First-principles data

[a learned potential, harmonic, on a structure that the potential relaxed and DFT didn't] caesium fluoride (CsF) (P63/mmc): first phononic band gap edge ratio from a machine-learned interatomic potential (upper/lower, 1 when there is no gap) = 1.08, vibrational zero-point energy calculated with a machine learning force field = 20.5 meV per atom, S_vib (298 K, MLIP) = 90.0 J/(mol K); vs experimental value: CsF (Fm-3m): standard entropy 92.8 J/(mol K) (298 K)
[PET-MAD, harmonic, on a structure that the potential relaxed and DFT didn't] ScZnAl (Imma): first phononic band gap edge ratio from a machine-learned interatomic potential (upper/lower, 1 when there is no gap) = 1, vibrational zero-point energy calculated with a machine learning force field = 36.8 meV per atom, S_vib (298 K, MLIP) = 86.4 J/(mol K)
[a learned potential, harmonic, on a structure that the potential relaxed and DFT didn't] Hf5Ge3Si (P63/mcm): first phononic band gap edge ratio from a machine-learned interatomic potential (upper/lower, 1 when there is no gap) = 1.46, vibrational zero-point energy calculated with a machine learning force field = 30.9 meV per atom, S_vib (298 K, MLIP) = 308.7 J/(mol K)
[PET-OMat, harmonic (on a structure that the potential relaxed and DFT didn't)] ThMnSbN (P4/nmm), element: N: first phononic band gap edge ratio from a machine-learned interatomic potential (upper/lower, 1 when there is no gap) = 1.33, vibrational zero-point energy calculated with a machine learning force field = 37.7 meV per atom, S_vib (298 K, MLIP) = 126.8 J/(mol K), harmonic heat capacity at 298 K by a learned potential = 90.0 J/(mol K), centroid of the N partial VDOS from a machine-learned force field (MLFF) = 404 1/cm, 1D u_rms (N, 298 K, ML potential) = 0.078 Å
[a learned potential, harmonic, on a structure that the potential relaxed and DFT didn't] La3AgSnS7 (P63): first phononic band gap edge ratio from a machine-learned interatomic potential (upper/lower, 1 when there is no gap) = 1.04, vibrational zero-point energy calculated with a machine learning force field = 35.0 meV per atom, S_vib (298 K, MLIP) = 386 J/(mol K)
[a learned potential, harmonic, on a structure that the potential relaxed and DFT didn't] RbSrAs (F-43m), element: Sr: first phononic band gap edge ratio from a machine-learned interatomic potential (upper/lower, 1 when there is no gap) = 1, vibrational zero-point energy calculated with a machine learning force field = 18.2 meV per atom, S_vib (298 K, MLIP) = 137.4 J/(mol K), centroid of the Sr partial VDOS from a machine-learned force field (MLFF) = 88 1/cm, 1D u_rms (Sr, 298 K, ML potential) = 0.133 Å
[a learned potential, harmonic, on a structure that the potential relaxed and DFT didn't] zinc selenite (ZnSeO3) (P21/c): first phononic band gap edge ratio from a machine-learned interatomic potential (upper/lower, 1 when there is no gap) = 1.02, vibrational zero-point energy calculated with a machine learning force field = 67.7 meV per atom, S_vib (298 K, MLIP) = 108.0 J/(mol K); vs experimental value: ZnSeO3 (phase not stated): standard entropy 23.5 cal/(mol K) (298 K)
[a learned potential, harmonic, on a structure that the potential relaxed and DFT didn't] Ba4Sr2CaO7 (Imm2): first phononic band gap edge ratio from a machine-learned interatomic potential (upper/lower, 1 when there is no gap) = 1, vibrational zero-point energy calculated with a machine learning force field = 36.6 meV per atom, S_vib (298 K, MLIP) = 438 J/(mol K)